Calculated properties

Compound, Space group, Functional, Result
monoclinic Al1 Ga5 N6, "Cm, monoclinic", GFN1-xTB (tight binding), conventional cell volume (Z = 2) 308.4 Å³
Mo4W2C3Si3, P321, DFT (PBEsol), volume of the conventional unit cell (12 atoms) 148.0 Å³
monoclinic Be1 Hg1 S2 Se2 Zn2, "P2, monoclinic", DFT-LDA, cell volume (Z = 1) 161.4 Å³; volume per atom 20.18 Å³
cubic Cu1 H3 Sr1, "Pm-3m, cubic", PET-OMat-S (machine-learned potential), unit cell volume 53.27 Å³; number of formula units Z 1